Simulation summary

Within r2SCAN+U+rVV10, Ni-lizardite (nickel silicate hydroxide) is found to have an electron mass (in the ab plane) of 0.46 m_e and an electron mass (along c) of 0.51 m_e.
Within r2SCAN+U, Ca2Mn3O8 (space group C2/m, #12) is found to have an electron mass (along b) of 0.90 m_e, an electron mass (at 3° from a) of 2.9 m_e and an electron mass (at 3° from the normal to the ab plane) of 13 m_e.
Sr2ScInTe5 (space group Cmc2_1, #36) was studied in r2SCAN+rVV10, where its electron mass (along a) equals 0.22 m_e, its electron mass (along c) equals 0.40 m_e and its electron mass (along b) equals 1.9 m_e.
Within r2SCAN+rVV10, Ba3InS4Cl (space group I4/mcm, #140) is found to have an electron mass (in the ab plane) of 0.52 m_e and an electron mass (along c) of 0.53 m_e.